Calculated properties

BaAgBi [No. 194] by r2SCAN+rVV10 => cell volume 196.1 Å³, number of formula units Z 2, volume per atom 32.68 Å³
ZnSnSSe [P63mc] by r2SCAN+rVV10 => volume of the conventional unit cell (Z = 2) 209.1 Å³
WMoRuNi [No. 2] by BEEF-vdW => volume of the unit cell 56.73 Å³, number of atoms in the cell 4
HfTiO<sub>4</sub> [No. 12] by MACE-MPA-0+D3(BJ) (machine-learned potential) => volume of the unit cell 306.9 Å³, number of atoms in the cell 24
KSnSiP2 [C2/m] by r2SCAN+rVV10 => cell volume 546.4 Å³, number of atoms in the cell 20
wolframite-type MgWO<sub>4</sub> by r2SCAN+rVV10 => volume of the unit cell 129.8 Å³, number of formula units Z 2, volume per atom 10.82 Å³
Pd2Sn [Pnma] by DFT-r2SCAN => unit cell volume 202.3 Å³, number of atoms in the cell 12
Zn<sub>2</sub>SeTe [No. 115] by PET-OMAD-S (machine-learned potential) => volume of the conventional unit cell 100.5 Å³, number of formula units Z 1
Hg<sub>2</sub>SO<sub>4</sub> [No. 13] by DFT-PBE => unit cell volume (Z = 2) 259.3 Å³
TaCu<sub>2</sub> [No. 71] by r2SCAN+SOC => volume of the unit cell (6 atoms) 82.14 Å³, volume per atom 13.69 Å³
K<sub>3</sub>AcBr<sub>6</sub> [No. 14] by r2SCAN+rVV10 => unit cell volume 748.0 Å³, number of formula units Z 2, volume per atom 37.40 Å³
La<sub>4</sub>Pt<sub>7</sub> [No. 21] by DFT-r2SCAN => volume of the unit cell 495.2 Å³, number of formula units Z 2